compound  space group  theory  total spin magnetic moment with spin-orbit coupling [μB per formula unit]
Rb4YPu3O12  #139  r²SCAN  4.72
RbNa2Pa2O7  I4/mmm  r²SCAN  0.00